Computed values

r2SCAN predicts that Mo2NiPt [Pmm2] (1 + 1 superlattice) has a mean separation ⟨d⟩ between nickel and its 12 closest neighbors of 2.707 Å.